DFT results

crystal; space group; method; critical temperature for antiferromagnetic order [K]; mean-field estimate of the ordering temperature [K]; ΘCW [K]; bandwidth of spin-wave excitations [meV]; max. magnon speed [km/s]
Mn2SrBaO5; No. 123; r²SCAN; 262; 493; -529; 71; 28